Calculated properties

UTiSe4 (P2/m) by r²SCAN+rVV10 => net moment μ_net of the free-standing layer 2 μB per formula unit, single-layer thickness (outermost atoms, center to center) 3.09 Å, lattice strain on going from bulk to free-standing monolayer 0.0 %, bulk layer spacing d 6.07 Å, nearest atom-pair distance across the interlayer gap 3.65 Å
KPuBr4 (C2/m) by r²SCAN+rVV10 => net moment μ_net of the free-standing layer 5 μB per formula unit, single-layer thickness (outermost atoms, center to center) 3.14 Å, bulk layer spacing d 5.75 Å, nearest atom-pair distance across the interlayer gap 3.70 Å
C8H12CuN4O6V2 (P21/c) by r²SCAN+rVV10 => net moment μ_net of the free-standing layer 1 μB per formula unit, single-layer thickness (outermost atoms, center to center) 8.50 Å, bulk layer spacing d 7.41 Å, nearest atom-pair distance across the interlayer gap 2.32 Å